First-principles data

compound, space group, system, functional, result
orthorhombic SrAg2TeSe4, Imma, -, r2SCAN+rVV10, interband ε2 at 0.5 eV 22; interband ε2 at 0.75 eV 15; interband ε2 at 1 eV 26; interband ε2 at 1.25 eV 25; interband ε2 at 1.5 eV 33; interband ε2 at 2 eV 21
orthorhombic Y2TeO6, P212121, -, r²SCAN, average phonon frequency of the Y atoms 187 cm⁻¹; average phonon frequency of the Te atoms 265 cm⁻¹; average phonon frequency of the O atoms 449 cm⁻¹
tetragonal Cd4Te2SeS, I-42m, -, r2SCAN+rVV10, Cd–S nearest-neighbor distance 2.57 Å; Cd–Se nearest-neighbor distance 2.68 Å; Cd–Te nearest-neighbor distance 2.79 Å
orthorhombic Sc3Ag2C, Cmmm, -, r²SCAN, second-order elastic constant C44 22.2 GPa; second-order elastic constant C55 46.8 GPa; second-order elastic constant C66 9.1 GPa
tetragonal BeGaAlTe4, I-4, under biaxial strain of +0.8% in the (001) plane, PET-MAD-S 1.6+D3(BJ) (machine-learned potential), atomic volume 29 Å³/atom
rhombohedral BaSrPI, R3m, -, r2SCAN+rVV10, principal EFG component Vzz at the Ba site 2.43 ×10²¹ V/m²; asymmetry parameter of the electric field gradient at Ba 0.00; modulus of the barium nuclear quadrupole coupling e²Qq/h 13.9 MHz; highest NQR transition frequency for Ba 6.94 MHz; principal EFG component Vzz at the Sr site 3.54 ×10²¹ V/m²; asymmetry parameter of the electric field gradient at Sr 0.00
Fe7Co2, P-3m1, -, PBEsol+DMFT, largest long-lived d-shell local moment in the paramagnetic state 2.014 Bohr magnetons; highest instantaneous on-site magnetic moment of the d electrons 2.453 Bohr magnetons
Mg3RhAg2, P4/mmm, -, PET-MAD-S 1.6 (machine-learned potential), lowest optical-branch frequency at the BZ center (negative for an imaginary mode) 84.46 cm⁻¹